DFT results

Ga3NAs2 in I-4m2
functional: PBEsol+D3
cell volume V (Z = 2): 221.2 Å³

CoInMnO4 in C2/c
functional: PBE+U
cell volume V (Z = 4): 338.8 Å³

InAuS3 in C2/c
functional: DFT-PBE
cell volume V (Z = 4): 461.0 Å³
volume per atom: 23.05 Å³

Cu2TiO3(SeO3) in C2/m, no. 12
functional: r2SCAN+rVV10
cell volume V: 505.6 Å³
number of atoms in the cell: 40
volume per atom: 12.64 Å³

CaIn3 in Fm-3m
functional: DFT (LDA)
cell volume V: 393.8 Å³
number of atoms in the cell: 16

Y4IrSe2 in Cmcm, no. 63
functional: r2SCAN+rVV10
cell volume V (Z = 4): 706.2 Å³
volume per atom: 25.22 Å³

SrAuGa2Sn in Imm2, no. 44
functional: DFT-r2SCAN
cell volume V (10 atoms): 231.7 Å³

Ir2PtNi in Pmmm
functional: PET-OMat-S (machine-learned potential)
cell volume V: 55.78 Å³
number of formula units Z: 1

AuHg3 in Pm-3m, no. 221
functional: DFT-PBE
cell volume V (4 atoms): 90.59 Å³

Y3Lu3Al2O2 in Fmmm, no. 69
functional: MACE-MPA-0 (machine-learned potential)
cell volume V (40 atoms): 835.1 Å³

MgSn2ZnTe4 in C2/m
functional: DFT-PBEsol
cell volume V (16 atoms): 441.5 Å³

LuAlO3 (LuAP) in P21/m, no. 11
functional: optB88-vdW
cell volume V: 133.5 Å³
number of formula units Z: 2
volume per atom: 13.35 Å³